Compound	Symmetry	Functional	Result
Sc2InGaO6	P-6m2	PBE	conventional cell volume 123.9 Å³; number of formula units Z 1
AgInZrF8	Cc	HSE06	unit cell volume (44 atoms) 620.4 Å³